When Ta₂Si₃C₅ in P3m1 is calculated with GGA-PBE, the unit cell volume (Z = 1) is 120.8 Å³. We ran GGA-PBE on GeBiSbTe4 in P2 and found that its unit cell volume (14 atoms) is 478.2 Å³. We ran MACE-MPA-0 (machine-learned potential) on wurtzite GeC in P63mc and found that its unit cell volume is 49.68 Å³, its number of atoms in the cell is 4 and its volume per atom is 12.42 Å³. We ran r²SCAN on V₄Rh₂Pt₃ in C2/m and found that its volume of the conventional unit cell is 255.6 Å³, its number of formula units Z is 2 and its volume per atom is 14.20 Å³. When TiRh₂Ge in I4/mmm is calculated with r²SCAN, the unit cell volume (8 atoms) is 112.6 Å³ and the volume per atom is 14.08 Å³. When alpha-titanium in P6₃/mmc is calculated with GGA-PBE, the cell volume (2 atoms) is 34.78 Å³. When Hf₂GaP in P6₃/mmc is calculated with LAK, the unit cell volume (8 atoms) is 155.9 Å³. We ran GAM on TaVSi₂AsP in P4mm and found that its cell volume is 81.96 Å³ and its number of atoms in the cell is 6. We ran r2SCAN+D4 on MoNCl in Pmmn and found that its unit cell volume is 99.30 Å³ and its number of formula units Z is 2. We ran r²SCAN on Al₂Se₅ in I4/m and found that its cell volume V is 353.3 Å³, its number of formula units Z is 2 and its volume per atom is 25.23 Å³. When Au₂AlBSe₄ in I-4 is calculated with HSE, the volume of the conventional unit cell is 343.1 Å³ and the number of atoms in the cell is 16. We ran rev-vdW-DF2 on NbTi₃Se₆Te₂ in P3m1 and found that its volume of the conventional unit cell (Z = 1) is 279.2 Å³.